- trigonal InSnSbO6 (P312): DFT-HSE06 calculated minimum direct band gap 2.41 eV, ρ_calc 7.03 g/cm^3, energy above the convex hull of competing phases 123 meV per atom
- tetragonal lithium molybdate (Li2MoO4) (I-4): r2SCANh calculated minimum direct band gap 5.70 eV, ρ_calc 3.12 g/cm^3, energy above the convex hull of competing phases 55 meV per atom; vs measured: Li2MoO4 (R-3): density 3.03 g/cm³ (single crystal)